With r²SCAN, we obtain for Co2ZrAl (Fm-3m) a chroma of 4, a lightness L* of 73, a CIELAB a* of 0.00, a b* of -4, a plasma energy (minimum over polarisation directions) of 1.11 eV and a second-highest principal plasma energy divided by the highest of 1.